DFT results

[r2SCAN+rVV10 shifted to the HSE06 gap] Y2PdTe3 (space group Pnma, No. 62): theoretical absorption threshold measured from the band-gap energy = 0.24 eV, direct-transition absorption onset at α = 10 × 10⁴ cm⁻¹ = 1.43 eV, direct contribution to the absorption coefficient at 589 nm = 23 per μm, ideal PCE at 0.5 μm absorber thickness (direct transitions only) = 18.3 %
[r2SCAN+U] Ba3VO5 (space group I4/mcm, No. 140): E_f = -2.94 eV per atom